Computed values

r2SCAN+U gives double perovskite Nd2NiMnO6 an elastic constant (C46) of -0.4 GPa.

DFT (r2SCAN) predicts that calcium selenite in P21/c has an elastic constant (C44) of 41.1 GPa, an elastic constant (C55) of 21.6 GPa, an elastic constant (C66) of 32.2 GPa, an elastic constant (C15) of -7.9 GPa, an elastic constant (C25) of -6.7 GPa and an elastic constant (C35) of -0.4 GPa.

DFT (r2SCAN) predicts that MoZn5 in Cmmm has an elastic constant (C44) of 84.0 GPa, an elastic constant (C55) of 88.4 GPa and an elastic constant (C66) of 82.3 GPa.

DFT (r2SCAN) gives TaRhCu in Ama2 an elastic constant (C44) of 81.2 GPa, an elastic constant (C55) of 87.1 GPa and an elastic constant (C66) of 0.2 GPa.